{"formula": "InAu6Y2", "sg": "C2/m", "xc": "DFT-r2SCAN", "E_hull [meV atom⁻¹]": 61, "cohesive energy [eV/atom]": 4.12, "DOS at the Fermi level [per eV per atom]": 0.34, "bare electronic specific heat coefficient γ [mJ/(mol K²)]": 7.29, "mass density [g/cc]": 13.36, "ΔEf with SOC [eV/atom]": -0.656}
{"formula": "InAgCu3", "sg": "C2/m", "xc": "DFT-r2SCAN", "E_hull [meV atom⁻¹]": 71, "cohesive energy [eV/atom]": 3.35, "DOS at the Fermi level [per eV per atom]": 0.27, "bare electronic specific heat coefficient γ [mJ/(mol K²)]": 3.15, "mass density [g/cc]": 9.27}
{"formula": "PdLa4Se2S", "sg": "P2/m", "xc": "r2SCAN+rVV10", "E_hull [meV atom⁻¹]": 53, "cohesive energy [eV/atom]": 5.64, "DOS at the Fermi level [per eV per atom]": 0.58, "bare electronic specific heat coefficient γ [mJ/(mol K²)]": 10.96, "mass density [g/cc]": 6.44}
{"formula": "Al5PdRhBa", "sg": "Imm2", "xc": "DFT-r2SCAN", "E_hull [meV atom⁻¹]": 23, "cohesive energy [eV/atom]": 4.36, "DOS at the Fermi level [per eV per atom]": 0.37, "bare electronic specific heat coefficient γ [mJ/(mol K²)]": 7.04, "mass density [g/cc]": 5.05}